When MoTiSiGe3 [C2] (-2.25% biaxial strain in the (010) plane) is calculated with r2SCAN meta-GGA, the lowest zone-centre optic mode frequency (negative when imaginary) is 121.7 cm^-1.
We ran r2SCAN meta-GGA on Be2Cd2SeTe3 [Amm2] and found that its lowest zone-centre optic mode frequency (negative when imaginary) is 37.59 cm^-1, its average high-frequency dielectric constant is 7.083 and its long-wavelength index of refraction (isotropic average) is 2.661.
We ran HISS on TiPd2In [Fm-3m] and found that its lowest zone-centre optic mode frequency (negative when imaginary) is 76.33 cm^-1.
When γ-TiCu [P4/nmm] (-1.2% biaxial strain in the (100) plane) is calculated with HSE06 hybrid DFT, the lowest zone-centre optic mode frequency (negative when imaginary) is 183.8 cm^-1.
When KBaTi2O6 [Pmm2] is calculated with DFT (PBEsol), the lowest zone-centre optic mode frequency (negative when imaginary) is 31.45 cm^-1, the EPC constant λ is 0.230 and the electron MFP at 300 K is 3.925 nm.
We ran r2SCAN meta-GGA on Cu2CdGeTe4 [I-42m] (at 0.5 GPa) and found that its lowest zone-centre optic mode frequency (negative when imaginary) is 43.03 cm^-1.
When ordered PbS0.5Se0.5 [C2/m] is calculated with PET-OMAD-S (machine-learned potential), the lowest zone-centre optic mode frequency (negative when imaginary) is 36.23 cm^-1.
When MnCo [Pm-3m] (under biaxial strain of +2.4% in the (110) plane) is calculated with MEAM (force field), the lowest zone-centre optic mode frequency (negative when imaginary) is 197.0 cm^-1.
We ran r2SCAN+D3(BJ) on HfTiSe2Te2 [P-3m1] (uniaxial strain ε = +0.5% along [11-20]) and found that its lowest zone-centre optic mode frequency (negative when imaginary) is 26.19 cm^-1.
We ran HSE06 hybrid DFT on AgInGeSe4 [I-4] (uniaxial strain ε = +0.5% along [001]) and found that its lowest zone-centre optic mode frequency (negative when imaginary) is 46.99 cm^-1.
We ran DFT (PBEsol) on TiCr2 [Fd-3m] (+1.5% biaxial strain in the (001) plane) and found that its lowest zone-centre optic mode frequency (negative when imaginary) is 226.1 cm^-1.
When InRhPdZn [F-43m] (same cell size and shape as CdRhPdZn) is calculated with DFT (PBEsol), the lowest zone-centre optic mode frequency (negative when imaginary) is 145.9 cm^-1.